[r2SCAN meta-GGA] La3NiRh2In2Sn in Amm2: states at the Fermi level per eV per atom of its element (La 5d) = 0.62, states at the Fermi level per eV per atom of its element (La 4f) = 0.087, states at the Fermi level per eV per atom of its element (Ni 3d) = 0.54, states at the Fermi level per eV per atom of its element (Rh 4d) = 0.38, states at the Fermi level per eV per atom of its element (In 5s) = 0.030, states at the Fermi level per eV per atom of its element (In 5p) = 0.50
[r2SCAN+rVV10 shifted to the HSE06 gap] Cs2LiCdBr5 in Cmc2_1, orthorhombic: refractive index at 589 nm (along a) = 1.79, refractive index at 589 nm (along b) = 1.80, refractive index at 589 nm (along c) = 1.77
[r2SCAN meta-GGA] ScAlN2 in R3m, rhombohedral, at 16 GPa (remark: doubtful): mean electron mass = 1.54 m_e
[r2SCAN meta-GGA] CsFeInH6 in P312: mean electron mass = 1.40 m_e
[r2SCAN meta-GGA] Sr4RhAu in P4/mmm, 1 + 1 superlattice: volume = 34.4 Å³/atom
[r2SCAN meta-GGA] Er3NiAl3Ge2 in P-62m, hexagonal: mean energy of a set of vacancies = 1.43 eV
[HSEsol] NbV2Sn2S10 in P-3m1, trigonal: largest spin moment on one atom = 1.185 μB
[r2SCAN with HSE06 band edges] Cu6TaNbSe8 in F-43m, cubic, niobium on the tantalum site (NbTa), at the defect's most favorable μ limit: formation energy with Fermi level in mid gap = 0.07 eV
[r2SCAN meta-GGA] PrPt in Cmcm, orthorhombic, (001) facet, outermost layer PrPt, subsurface PrPt: surface energy = 1.20 J/m2
[DFT (PBEsol)] TiGeO4 in I-4m2: lowest optical phonon at the zone centre (negative if imaginary) = 187.9 cm⁻¹
[HSEsol] SrCu16Be7Si8Te32 in P-42m, tetragonal: volume = 25.2 Å³/atom
[r2SCAN meta-GGA] CaAu11Si in C2/m: states at the Fermi level = 0.30 per eV per atom
[r2SCAN meta-GGA] CuCr4GeS8 in F-43m, cubic: interband ε2 (3 eV) = 8.0, interband ε2 (5 eV) = 6.8
[r2SCAN+rVV10] C18H12F4MnN2O6 in P-1, triclinic: magnetisation = 0.14 T
[r2SCAN+U+rVV10 shifted to the HSE06 gap] KAgMnBr4 in P2_1/m, monoclinic: refractive index at long wavelengths = 1.85, electronic permittivity = 3.43, refractive index at 589 nm = 1.89, birefringence at long wavelengths = 0.042, birefringence at 589 nm = 0.044, Abbe number = 28
[r2SCAN meta-GGA] ErFe2Si2 in I4/mmm: nearest neighbours (Si–Si) = 2.36 Å, nearest neighbours (Fe–Si) = 2.39 Å, nearest neighbours (Er–Si) = 2.95 Å
[r2SCAN+rVV10] Rb4La3CeSe8 in R-3m, rhombohedral: isochoric specific heat at 298 K = 0.254 J/(g K)
[r2SCAN+rVV10] CuNi(CN)4 in Cmcm: gap slope with pressure = -66.2 meV/GPa, computed gap slope with log volume = 1.48 eV, computed least direct gap slope with log volume = 1.52 eV, log moment slope with log volume = 0.06, hydrostatic bulk modulus = 22.3 GPa
[r2SCAN meta-GGA] Sc2Ru12P7 in P-6, hexagonal: superconducting gap = 0.15 meV, London penetration depth = 120 nm, coherence length = 190 nm, Sommerfeld coefficient with phonon enhancement = 37 mJ/(K² mol of formula units), states of both spins at Fermi level = 0.52 per eV per atom, plasma energy = 2.0 eV
[r2SCAN meta-GGA] RuCo2Ag in P3m1, at 6 GPa: lattice constant a = 2.628 Å, lattice constant c = 8.585 Å, density = 10.56 g/cm³, mean distance to the nearest neighbour = 2.482 Å, shortest distance from Ru to its first shell of neighbours = 2.521 Å, longest distance from Ru to its first shell of neighbours = 2.883 Å
[r2SCAN meta-GGA] BeCuAuSiSe4 in I-4, tetragonal (remark: doubtful: the cell and its end members may not have kept one structure): energy of mixing from BeCu2SiSe4 and BeAu2SiSe4 in the I-42m structure = 8.158 meV/atom
[r2SCAN+rVV10] ScNi4In in F-43m: density = 8.30 g/cm³, energy above competing phases = -60 meV/atom, cohesive energy = 4.82 eV/atom, states at Fermi level = 0.73 per eV per atom
[r2SCAN+rVV10] GeF2 in P2_12_12_1, orthorhombic: lowest optical phonon at the zone centre (negative if imaginary) = 45.18 cm⁻¹
[r2SCAN meta-GGA] Li2NiSi3 in P6_3/mmc, hexagonal: absorption of a small sphere in water (400 to 700 nm) = 11 μm²/μm³, absorption of a small sphere in water (700 to 1350 nm) = 2.8 μm²/μm³